Calculated properties

Within Boltzmann equation in r2SCAN+U, alpha-Cu(IO₃)₂ (remark: without scattering by spins) is found to have a maximum-to-minimum directional phonon thermal conductivity ratio at room temperature from r²SCAN+U of 1.84, a lattice thermal conductivity along the least conductive direction at room temperature (r2SCAN+U) of 1.18 W m-1 K-1 and an orientation-averaged phonon thermal conductivity at room temperature from r²SCAN+U Boltzmann transport calculations of 1.60 W m-1 K-1.